Calculated properties

formula, symmetry, method, result
CuHgInTe3, C2221, r²SCAN, unit cell volume (24 atoms) 767.0 Å³
orthorhombic perovskite AlErO3, -, GGA-PBE, unit cell volume (20 atoms) 205.8 Å³
rhombohedral NaPS3, "R3c, no. 161", r2SCAN+rVV10, "unit cell volume (hexagonal axes, Z = 6) 746.7 Å³"
Ge3N4, I-43d, PET-OMat-S+D3(BJ) (machine-learned potential), unit cell volume 319.9 Å³; number of atoms in the cell 28; volume per atom 11.43 Å³
MgSn2O3, Pmm2, rVV10, unit cell volume 220.7 Å³; number of atoms in the cell 12; volume per atom 18.39 Å³
tetragonal MnK3H5, "I4/mcm, no. 140", r²SCAN, unit cell volume 658.8 Å³; number of atoms in the cell 36
tetragonal Ta2Si, "I4/mcm, no. 140", LDA, unit cell volume 185.8 Å³; number of formula units Z 4; volume per atom 15.48 Å³
AlB2-type WB2, -, PET-OMat-S (machine-learned potential), unit cell volume 26.75 Å³; number of formula units Z 1